Calculated properties

We ran DFT (r2SCAN) on orthorhombic barium tetraborate (#31) and found that its mean on site force constant (Ba) is 138 N/m, its mean on site force constant (B) is 485 N/m and its mean on site force constant (O) is 403 N/m.
When orthorhombic YB (#63) is calculated with r2SCAN+rVV10, the mean on site force constant (Y) is 121 N/m and the mean on site force constant (B) is 203 N/m.
When orthorhombic Ni₃O₄ (#65) is calculated with r2SCAN+U, the mean on site force constant (Ni) is 342 N/m and the mean on site force constant (O) is 234 N/m.
We ran r2SCAN+rVV10 on monoclinic CrGeS₃ (#11) and found that its mean on site force constant (Cr) is 192 N/m, its mean on site force constant (Ge) is 134 N/m and its mean on site force constant (S) is 130 N/m.
When tetragonal CuAuIn₂Te₄ (#82) is calculated with r2SCAN+rVV10, the mean on site force constant (Cu) is 66 N/m, the mean on site force constant (Au) is 50 N/m, the mean on site force constant (In) is 110 N/m and the mean on site force constant (Te) is 119 N/m.
When α-terbium(III) sulfide is calculated with DFT (r2SCAN), the mean on site force constant (Tb) is 129 N/m and the mean on site force constant (S) is 113 N/m.
When monoclinic Hf₂TiNi₂Rh₂As₄ (#6) is calculated with DFT (r2SCAN), the mean on site force constant (Hf) is 152 N/m, the mean on site force constant (Ti) is 144 N/m, the mean on site force constant (Ni) is 125 N/m, the mean on site force constant (Rh) is 137 N/m and the mean on site force constant (As) is 179 N/m.
When cubic Mg₆TiO₈ (#225) is calculated with DFT (r2SCAN), the mean on site force constant (Mg) is 177 N/m, the mean on site force constant (Ti) is 408 N/m and the mean on site force constant (O) is 207 N/m.